{"compound": "Sr3Fe2RuO9", "space_group": "P4/mmm", "method": "r²SCAN+U", "remark": "metallic, and in good metals electrons carry most of the heat", "B/G": 1.73, "longitudinal sound velocity vL [km s⁻¹]": 7.07, "transverse sound velocity [km s⁻¹]": 4.04, "average sound velocity [km s⁻¹]": 4.49, "T_Debye [K]": 584, "minimum lattice thermal conductivity [W/m·K]": 1.6}
{"compound": "Zr₆TiSb₂", "space_group": "P6̄2m, hexagonal", "method": "DFT (r2SCAN)", "remark": "metallic, and in good metals electrons carry most of the heat", "B/G": 2.04, "longitudinal sound velocity vL [km s⁻¹]": 5.03, "transverse sound velocity [km s⁻¹]": 2.74, "average sound velocity [km s⁻¹]": 3.06, "T_Debye [K]": 323, "minimum lattice thermal conductivity [W/m·K]": 0.74}
{"compound": "MgCuGa₂", "space_group": "Cmcm, orthorhombic", "method": "DFT (r2SCAN)", "remark": "metallic, and in good metals electrons carry most of the heat", "B/G": 1.86, "longitudinal sound velocity vL [km s⁻¹]": 4.95, "transverse sound velocity [km s⁻¹]": 2.77, "average sound velocity [km s⁻¹]": 3.08, "T_Debye [K]": 365, "minimum lattice thermal conductivity [W/m·K]": 0.92}
{"compound": "ZrGaGe", "space_group": "Cmcm, orthorhombic", "method": "DFT (r2SCAN)", "remark": "metallic, and in good metals electrons carry most of the heat", "B/G": 1.51, "longitudinal sound velocity vL [km s⁻¹]": 5.45, "transverse sound velocity [km s⁻¹]": 3.23, "average sound velocity [km s⁻¹]": 3.58, "T_Debye [K]": 405, "minimum lattice thermal conductivity [W/m·K]": 0.96}